First-principles data

Q: What does DFT-HSE06 give for Cu4SiGeTe6 in Cm?
A: The volume of the unit cell is 640.7 Å³, the number of atoms in the cell is 24 and the volume per atom is 26.69 Å³.

Q: What does DFT-PBEsol give for orthorhombic WTa in No. 40?
A: The volume of the unit cell is 271.3 Å³ and the number of atoms in the cell is 16.

Q: What does DFT-PBEsol give for hcp iron?
A: The volume of the unit cell (2 atoms) is 19.63 Å³.

Q: What does PET-OMat-S (machine-learned potential) give for rhombohedral HgMnSe2 in No. 160 (remark: not the ground state)?
A: The volume of the unit cell (hexagonal axes, 24 atoms) is 679.0 Å³.

Task: estimate the r2SCAN+SOC result for Ag2HgSiSTe3 in Cm.
Answer: volume of the unit cell 469.9 Å³ and number of formula units Z 2

Q: What does DFT-r2SCAN give for Co3Al4 in R-3m?
A: The volume of the unit cell (hexagonal axes, 21 atoms) is 257.7 Å³.

Q: What does DFT-PBEsol give for tetragonal In2MnF4 in No. 139?
A: The volume of the unit cell (14 atoms) is 235.8 Å³.

Q: What does DFT-PBEsol give for In3Ga3SbP5 in P31m?
A: The volume of the unit cell (Z = 1) is 287.2 Å³.

Task: estimate the DFT-r2SCAN result for La3GaN4 in Pmc21.
Answer: volume of the unit cell (16 atoms) 275.2 Å³ and volume per atom 17.20 Å³

Task: estimate the DFT-PBEsol result for ScIrPd2H2 in I4/mmm.
Answer: volume of the unit cell 133.1 Å³ and number of atoms in the cell 12

Task: estimate the DFT-HSE06 result for orthorhombic HfPd5 in No. 65.
Answer: volume of the unit cell 187.2 Å³, number of atoms in the cell 12 and volume per atom 15.60 Å³

Task: estimate the PET-OMAD-S (machine-learned potential) result for tetragonal AuSn2 in No. 140.
Answer: volume of the unit cell (Z = 4) 276.3 Å³ and volume per atom 23.03 Å³

Q: What does PBE+D3(BJ) give for trigonal Ga4TeSe2S in No. 156?
A: The volume of the unit cell is 201.7 Å³ and the number of formula units Z is 1.

Q: What does r2SCAN+rVV10 give for triclinic Ba3AgFeS5 in No. 2?
A: The volume of the unit cell (20 atoms) is 534.2 Å³.

Q: What does WC give for cubic Ca3MgN in No. 221?
A: The volume of the unit cell (5 atoms) is 122.0 Å³.

Task: estimate the DFT-PBEsol result for B4 magnesium selenide.
Answer: volume of the unit cell (4 atoms) 104.6 Å³

Q: What does DFT-PBEsol give for rhombohedral NaSbTe2 in No. 166?
A: The volume of the unit cell (hexagonal axes) is 370.5 Å³, the number of atoms in the cell is 12 and the volume per atom is 30.87 Å³.

Task: estimate the LAK result for rhombohedral lithium indium oxide in No. 166.
Answer: volume of the unit cell (hexagonal axes) 134.1 Å³ and number of atoms in the cell 12

Task: estimate the DFT-HSE06 result for tetragonal SrRhGe3 in No. 107.
Answer: volume of the unit cell 200.1 Å³ and number of atoms in the cell 10

Q: What does r2SCAN+rVV10 give for monoclinic USbS4 in No. 12?
A: The volume of the unit cell is 313.2 Å³, the number of formula units Z is 2 and the volume per atom is 26.10 Å³.

Task: estimate the PET-OMat-S (machine-learned potential) result for tetragonal In2Ag2Sn3 in No. 139.
Answer: volume of the unit cell 343.5 Å³ and number of atoms in the cell 14

Task: estimate the r2SCANh result for triclinic LiLu5Ti2O12 in No. 2.
Answer: volume of the unit cell (Z = 1) 229.0 Å³ and volume per atom 11.45 Å³

Task: estimate the DFT-r2SCAN result for orthorhombic CuGaRhO4 in No. 74.
Answer: volume of the unit cell 297.6 Å³, number of atoms in the cell 28 and volume per atom 10.63 Å³

Q: What does DFT-r2SCAN give for orthorhombic Al2B3N4P in No. 44?
A: The volume of the unit cell is 175.6 Å³ and the number of formula units Z is 2.

Task: estimate the DFT-r2SCAN result for tetragonal CaIr2Zn4 in No. 139.
Answer: volume of the unit cell 218.7 Å³ and number of formula units Z 2

Q: What does MACE-MPA-0 (machine-learned potential) give for tetragonal RuPt in No. 123?
A: The volume of the unit cell is 29.27 Å³ and the number of atoms in the cell is 2.

Task: estimate the r2SCAN+rVV10 result for Th3P4-type La3S4.
Answer: volume of the unit cell (28 atoms) 663.6 Å³

Task: estimate the MACE-MPA-0 (machine-learned potential) result for Ti2Te in P63/mmc.
Answer: volume of the unit cell (Z = 2) 122.7 Å³

Q: What does DFT-PBEsol give for monoclinic Ti4NbTc in No. 12?
A: The volume of the unit cell is 193.0 Å³ and the number of atoms in the cell is 12.

Task: estimate the DFT-PBEsol result for tetragonal TaRu2Si in No. 123.
Answer: volume of the unit cell 55.24 Å³ and number of formula units Z 1

Q: What does DFT-PBEsol give for Cu5Co3 in Im-3m?
A: The volume of the unit cell (Z = 2) is 175.8 Å³.

Task: estimate the DFT-HSE06 result for LiZn2AlSe4 in I-42m.
Answer: volume of the unit cell 369.0 Å³ and number of atoms in the cell 16